Calculated properties

- Fm-3m Al(100) on P-3m1 Mg3Sb2(0001), fit 2: r2SCAN+rVV10 shortest distance across 2.77 Å, interface dipole 0.810 eV
- SiO2(100) [P41212] on top of Cu2CdGeTe4(110) [I-42m]: r2SCAN+rVV10 shortest distance across 1.84 Å
- R-3m LiCoO2(10-14) on F-43m InP(100), fit 2: r2SCAN+rVV10 shortest distance across 1.69 Å
- Pd(110) [Fm-3m] on top of BP(110) [F-43m]: r2SCAN+rVV10 shortest distance across 2.10 Å, interface dipole -0.59 eV